First-principles data

When InMg$_2$ (Pnma, no. 62) is calculated with r2SCAN meta-GGA, the convex hull distance ΔE$_{hull}$ is 11 meV atom⁻¹, the cohesive energy (E$_{coh}$) is 2.06 eV atom⁻¹, the DOS at the Fermi level is 0.36 per eV per atom, the unrenormalised electronic heat capacity coefficient is 2.58 mJ/(mol K²) and the crystal density is 4.02 g cm⁻³.
When TiTe (P-6m2) is calculated with r2SCAN meta-GGA, the frequency of the lowest Γ-point optical mode (negative values denote imaginary frequencies) is 225.0 cm^-1, the mean linear expansion coefficient α at 300 K is 10.86 ppm/K, the CTE perpendicular to c at 300 K is 11.38 ppm/K, the linear thermal expansion coefficient parallel to the c axis at 300 K is 9.797 ppm/K, the average Grüneisen parameter at 300 K is 1.615 and the heat capacity at constant pressure (300 K) is 48.06 J/(mol K).
We ran r2SCAN+rVV10 on Ni$_2$Sr$_3$Sb$_4$ (C2/m, no. 12) and found that its convex hull distance ΔE$_{hull}$ is 90 meV atom⁻¹, its cohesive energy (E$_{coh}$) is 3.74 eV atom⁻¹, its DOS at the Fermi level is 0.28 per eV per atom, its unrenormalised electronic heat capacity coefficient is 5.94 mJ/(mol K²), its crystal density is 5.88 g cm⁻³ and its energy of formation including the spin-orbit interaction is -0.759 eV atom⁻¹.
We ran r2SCAN meta-GGA on CaB$_2$C$_2$ (P4/mbm, no. 127) and found that its convex hull distance ΔE$_{hull}$ is 22 meV atom⁻¹, its cohesive energy (E$_{coh}$) is 6.35 eV atom⁻¹, its DOS at the Fermi level is 0.11 per eV per atom, its unrenormalised electronic heat capacity coefficient is 1.30 mJ/(mol K²) and its crystal density is 2.67 g cm⁻³.
When A15 AuV$_3$ is calculated with PBEsol+DMFT, the electronic heat capacity coefficient is 38.348 mJ/(mol K²).
When AuSc$_3$Ge$_3$ (C2/m, no. 12) is calculated with r2SCAN meta-GGA, the convex hull distance ΔE$_{hull}$ is 51 meV atom⁻¹, the cohesive energy (E$_{coh}$) is 4.67 eV atom⁻¹, the DOS at the Fermi level is 0.45 per eV per atom, the unrenormalised electronic heat capacity coefficient is 7.49 mJ/(mol K²), the crystal density is 6.90 g cm⁻³ and the energy of formation including the spin-orbit interaction is -0.808 eV atom⁻¹.
We ran r2SCAN meta-GGA on NiZr$_5$Sb$_3$ (P6$_3$/mcm, no. 193) and found that its heat capacity C$_p$ at 300 K is 222.3 J/(mol K), its specific heat c at T = 300 K is 0.252 J g⁻¹ K⁻¹ and its molar electronic heat capacity C$_e$ is 3.6 J/(mol K).
When Ni$_2$FeTa (I4/mmm, no. 139) is calculated with PBEsol+DMFT, the electronic heat capacity coefficient is 40.76 mJ/(mol K²).